Within r2SCAN meta-GGA, the (0001) surface of Ti5C4N in R-3m (ending in half a plane of N over Ti) is found to have a perpendicular relaxation of the outermost nitrogen atoms away from the slab's central plane of -0.27 Å.
A (210)-oriented surface of La2TiO5 in Pnma, No. 62 (outermost layer O, subsurface 2 O) was studied in r2SCAN meta-GGA, where its perpendicular relaxation of the outermost oxygen atoms away from the slab's central plane equals 0.06 Å.
Within r2SCAN meta-GGA, a (010)-oriented surface of La3ONSe2 in C2/m, No. 12 (outermost layer La3ONSe2, subsurface La3ONSe2) is found to have a perpendicular relaxation of the outermost nitrogen atoms away from the slab's central plane of -0.23 Å and a perpendicular relaxation of the outermost oxygen atoms away from the slab's central plane of -0.31 Å.
A (010)-oriented surface of LaIrGe2 in Cmcm, No. 63 (outermost layer Ge, subsurface La) was studied in r2SCAN meta-GGA, where its perpendicular relaxation of the outermost germanium atoms away from the slab's central plane equals -0.11 Å.
A (10-2)-oriented surface of parawollastonite (calcium metasilicate) in P21/c, No. 14 (outermost layer O (out of Ca2O), subsurface 2 Ca (out of Ca2O) and O) was studied in r2SCAN meta-GGA, where its perpendicular relaxation of the outermost oxygen atoms away from the slab's central plane equals -0.12 Å.
A (011)-oriented surface of CsSmZnTe3 in Cmcm, No. 63 (outermost layer Zn, subsurface 2 Te) was studied in r²SCAN+rVV10, where its perpendicular relaxation of the outermost zinc atoms away from the slab's central plane equals -0.47 Å.
Within r2SCAN meta-GGA, a (001)-oriented surface of W10O29 in P2/m, No. 10 (outermost layer O, subsurface O, WO, O, O, W, O and O) is found to have a perpendicular relaxation of the outermost oxygen atoms away from the slab's central plane of -0.03 Å.
Within r2SCAN meta-GGA, a (0001)-oriented surface of LaPdCu in P-6m2, No. 187 (outermost layer a half-occupied layer of La, subsurface PdCu) is found to have a perpendicular relaxation of the outermost lanthanum atoms away from the slab's central plane of -0.37 Å.